Simulation summary

Task: estimate the r2SCAN+rVV10 with HSE06 band edges result for a Se vacancy in triclinic CuPSe₅Ti [P1̄, #2] (2i site, fractional coordinates 0.09, 0.08, 0.29, growth regime where this defect forms most readily) (remark: further charges may be stable).
Answer: ΔE_f(q = 0) with the Fermi energy at the VBM 0.72 eV

Q: What does r2SCAN with HSE06 band edges give for substitutional Pd in diamond cubic Si (at the chemical potential limit most favorable to the defect) (remark: further charges may be stable)?
A: The ΔE_f(q = 0) with the Fermi energy at the VBM is 2.01 eV, the ΔE_f(q = -1) with the Fermi energy at the VBM is 3.06 eV and the ΔE_f(q = -2) with the Fermi energy at the VBM is 4.48 eV.